DFT results

1. Sc5As4P [I4/m]: DFT (r2SCAN) convex hull distance ΔE_hull 4 meV per atom, E_coh 5.11 eV atom⁻¹, density of states at the Fermi energy 0.11 per eV per atom, band value of the electronic specific heat coefficient 2.5 mJ/(mol K²), density ρ 4.57 g cm⁻³
2. SbTl [C2/m, No. 12]: r2SCAN+rVV10 convex hull distance ΔE_hull 31 meV per atom, E_coh 2.57 eV atom⁻¹, density of states at the Fermi energy 0.30 per eV per atom, band value of the electronic specific heat coefficient 1.40 mJ/(mol K²), density ρ 8.60 g cm⁻³, energy of formation including the spin-orbit interaction 0.037 eV atom⁻¹
3. Fe2GaNi2 [R-3m, No. 166]: DFT (r2SCAN) convex hull distance ΔE_hull 50 meV per atom, E_coh 4.46 eV atom⁻¹, density of states at the Fermi energy 0.83 per eV per atom, band value of the electronic specific heat coefficient 9.85 mJ/(mol K²), density ρ 8.52 g cm⁻³
4. EuGdLiSe3 [C2/m, No. 12]: r2SCAN+rVV10 convex hull distance ΔE_hull 11 meV per atom, E_coh 4.79 eV atom⁻¹, density of states at the Fermi energy 0.24 per eV per atom, band value of the electronic specific heat coefficient 3.36 mJ/(mol K²), density ρ 6.18 g cm⁻³
5. IrMg6Pd5 [Cmmm, No. 65]: DFT (r2SCAN) convex hull distance ΔE_hull 0.0 meV per atom, E_coh 3.83 eV atom⁻¹, density of states at the Fermi energy 0.30 per eV per atom, band value of the electronic specific heat coefficient 8.4 mJ/(mol K²), density ρ 7.79 g cm⁻³, energy of formation including the spin-orbit interaction -0.663 eV atom⁻¹
6. AgCuOS [P21/m, No. 11]: DFT (r2SCAN) convex hull distance ΔE_hull 280 meV per atom, E_coh 3.43 eV atom⁻¹, density of states at the Fermi energy 0.54 per eV per atom, band value of the electronic specific heat coefficient 5.04 mJ/(mol K²), density ρ 6.00 g cm⁻³
7. C3Mo2Tm2 [C2/m, No. 12]: DFT (r2SCAN) convex hull distance ΔE_hull 38 meV per atom, density of states at the Fermi energy 0.33 per eV per atom, band value of the electronic specific heat coefficient 5.46 mJ/(mol K²), density ρ 9.38 g cm⁻³
8. La2PdSn3 [Cm]: DFT (r2SCAN) convex hull distance ΔE_hull 64 meV per atom, E_coh 4.44 eV atom⁻¹, density of states at the Fermi energy 0.52 per eV per atom, band value of the electronic specific heat coefficient 7.44 mJ/(mol K²), density ρ 7.66 g cm⁻³, energy of formation including the spin-orbit interaction -0.817 eV atom⁻¹
9. Eu2Cr2O7 [C2/m]: r2SCAN+U convex hull distance ΔE_hull 125 meV per atom, density of states at the Fermi energy 0.84 per eV per atom, band value of the electronic specific heat coefficient 21.9 mJ/(mol K²), density ρ 5.18 g cm⁻³
10. LaPdAs [P63/mmc]: DFT (r2SCAN) convex hull distance ΔE_hull 0.0 meV per atom, E_coh 5.03 eV atom⁻¹, density of states at the Fermi energy 0.11 per eV per atom, band value of the electronic specific heat coefficient 0.81 mJ/(mol K²), density ρ 7.90 g cm⁻³
11. MoAl [Fd-3m]: DFT (r2SCAN) convex hull distance ΔE_hull 82 meV per atom, E_coh 4.85 eV atom⁻¹, density of states at the Fermi energy 0.23 per eV per atom, band value of the electronic specific heat coefficient 1.10 mJ/(mol K²), density ρ 6.86 g cm⁻³
12. La2Cu2AsO2Se [P4mm]: DFT (r2SCAN) convex hull distance ΔE_hull 51 meV per atom, E_coh 5.41 eV atom⁻¹, density of states at the Fermi energy 0.21 per eV per atom, band value of the electronic specific heat coefficient 3.92 mJ/(mol K²), density ρ 6.71 g cm⁻³
13. Ag4Se2Te3 [C2/m, No. 12]: r2SCAN+rVV10 convex hull distance ΔE_hull 137 meV per atom, E_coh 2.79 eV atom⁻¹, density of states at the Fermi energy 0.25 per eV per atom, band value of the electronic specific heat coefficient 5.31 mJ/(mol K²), density ρ 6.75 g cm⁻³, energy of formation including the spin-orbit interaction 0.057 eV atom⁻¹
14. Pd5Zn3 [Pbam, No. 55]: DFT (r2SCAN) convex hull distance ΔE_hull 0.0 meV per atom, E_coh 3.63 eV atom⁻¹, density of states at the Fermi energy 0.26 per eV per atom, band value of the electronic specific heat coefficient 4.88 mJ/(mol K²), density ρ 10.61 g cm⁻³
15. B12BaY [Fm-3m, No. 225]: DFT (r2SCAN) convex hull distance ΔE_hull 9 meV per atom, E_coh 6.23 eV atom⁻¹, density of states at the Fermi energy 0.07 per eV per atom, band value of the electronic specific heat coefficient 2.2 mJ/(mol K²), density ρ 4.07 g cm⁻³
16. RuZr5 [C2/m, No. 12]: DFT (r2SCAN) convex hull distance ΔE_hull 46 meV per atom, E_coh 5.99 eV atom⁻¹, density of states at the Fermi energy 1.16 per eV per atom, band value of the electronic specific heat coefficient 16.38 mJ/(mol K²), density ρ 7.27 g cm⁻³
17. PaS8Zr4 [R-3m, No. 166]: DFT (r2SCAN) convex hull distance ΔE_hull 0.0 meV per atom, E_coh 5.95 eV atom⁻¹, density of states at the Fermi energy 0.39 per eV per atom, band value of the electronic specific heat coefficient 12.0 mJ/(mol K²), density ρ 4.89 g cm⁻³, energy of formation including the spin-orbit interaction -1.897 eV atom⁻¹
18. Y4PtAsTe2 [P2/m]: r2SCAN+rVV10 convex hull distance ΔE_hull 64 meV per atom, E_coh 5.51 eV atom⁻¹, density of states at the Fermi energy 0.58 per eV per atom, band value of the electronic specific heat coefficient 10.96 mJ/(mol K²), density ρ 6.80 g cm⁻³, energy of formation including the spin-orbit interaction -1.565 eV atom⁻¹
19. Ba2Si6Sr [P6/mmm, No. 191]: DFT (r2SCAN) convex hull distance ΔE_hull 76 meV per atom, E_coh 4.13 eV atom⁻¹, density of states at the Fermi energy 0.57 per eV per atom, band value of the electronic specific heat coefficient 12.15 mJ/(mol K²), density ρ 4.01 g cm⁻³
20. La5Rh2Ge5 [C2/m]: DFT (r2SCAN) convex hull distance ΔE_hull 97 meV per atom, E_coh 5.04 eV atom⁻¹, density of states at the Fermi energy 0.48 per eV per atom, band value of the electronic specific heat coefficient 13.7 mJ/(mol K²), density ρ 7.02 g cm⁻³
21. NiZnGe [I4/mmm]: DFT (r2SCAN) convex hull distance ΔE_hull 32 meV per atom, E_coh 3.51 eV atom⁻¹, density of states at the Fermi energy 0.38 per eV per atom, band value of the electronic specific heat coefficient 2.67 mJ/(mol K²), density ρ 7.43 g cm⁻³
22. AlCu [P4/mmm, No. 123]: DFT (r2SCAN) convex hull distance ΔE_hull 69 meV per atom, E_coh 3.91 eV atom⁻¹, density of states at the Fermi energy 0.27 per eV per atom, band value of the electronic specific heat coefficient 1.28 mJ/(mol K²), density ρ 5.80 g cm⁻³ [experiment: AlCu (η, C2/m): density = 5.31 g/cm³]
23. InIrZr [Pnma, No. 62]: DFT (r2SCAN) convex hull distance ΔE_hull 24 meV per atom, E_coh 5.78 eV atom⁻¹, density of states at the Fermi energy 0.48 per eV per atom, band value of the electronic specific heat coefficient 3.42 mJ/(mol K²), density ρ 11.19 g cm⁻³, energy of formation including the spin-orbit interaction -0.702 eV atom⁻¹
24. As2PSr6Te [P21/c, No. 14]: r2SCAN+rVV10 convex hull distance ΔE_hull 132 meV per atom, E_coh 3.67 eV atom⁻¹, density of states at the Fermi energy 0.14 per eV per atom, band value of the electronic specific heat coefficient 3.3 mJ/(mol K²), density ρ 3.88 g cm⁻³, energy of formation including the spin-orbit interaction -1.289 eV atom⁻¹
25. Zr2Mn2In [Cmmm]: DFT (r2SCAN) convex hull distance ΔE_hull 129 meV per atom, E_coh 4.19 eV atom⁻¹, density of states at the Fermi energy 0.83 per eV per atom, band value of the electronic specific heat coefficient 9.80 mJ/(mol K²), density ρ 6.87 g cm⁻³
26. Al3SiY2 [Pmm2, No. 25]: DFT (r2SCAN) convex hull distance ΔE_hull 44 meV per atom, E_coh 4.53 eV atom⁻¹, density of states at the Fermi energy 0.37 per eV per atom, band value of the electronic specific heat coefficient 5.22 mJ/(mol K²), density ρ 3.77 g cm⁻³
27. Ag2NiZn3 [Cmmm, No. 65]: DFT (r2SCAN) convex hull distance ΔE_hull 59 meV per atom, E_coh 2.54 eV atom⁻¹, density of states at the Fermi energy 0.34 per eV per atom, band value of the electronic specific heat coefficient 4.80 mJ/(mol K²), density ρ 9.16 g cm⁻³
28. InNiTh [P-62m, No. 189]: DFT (r2SCAN) convex hull distance ΔE_hull 0.0 meV per atom, E_coh 4.85 eV atom⁻¹, density of states at the Fermi energy 0.51 per eV per atom, band value of the electronic specific heat coefficient 3.57 mJ/(mol K²), density ρ 10.47 g cm⁻³, energy of formation including the spin-orbit interaction -0.535 eV atom⁻¹
29. MnPt2Zn [P4/mmm, No. 123]: DFT (r2SCAN) convex hull distance ΔE_hull 23 meV per atom, E_coh 4.69 eV atom⁻¹, density of states at the Fermi energy 0.26 per eV per atom, band value of the electronic specific heat coefficient 2.48 mJ/(mol K²), density ρ 14.59 g cm⁻³, energy of formation including the spin-orbit interaction -0.647 eV atom⁻¹
30. C2MgNaO6 [R-3, No. 148]: DFT (r2SCAN) convex hull distance ΔE_hull 68 meV per atom, E_coh 5.32 eV atom⁻¹, density of states at the Fermi energy 0.42 per eV per atom, band value of the electronic specific heat coefficient 9.9 mJ/(mol K²), density ρ 2.58 g cm⁻³
31. Au2Ca2Pb [P4/mbm, No. 127]: DFT (r2SCAN) convex hull distance ΔE_hull 0.0 meV per atom, E_coh 3.53 eV atom⁻¹, density of states at the Fermi energy 0.37 per eV per atom, band value of the electronic specific heat coefficient 4.35 mJ/(mol K²), density ρ 9.09 g cm⁻³, energy of formation including the spin-orbit interaction -0.770 eV atom⁻¹
32. Ir4Si2Sr [P42/mnm, No. 136]: DFT (r2SCAN) convex hull distance ΔE_hull 83 meV per atom, E_coh 6.30 eV atom⁻¹, density of states at the Fermi energy 0.41 per eV per atom, band value of the electronic specific heat coefficient 6.79 mJ/(mol K²), density ρ 13.38 g cm⁻³, energy of formation including the spin-orbit interaction -0.627 eV atom⁻¹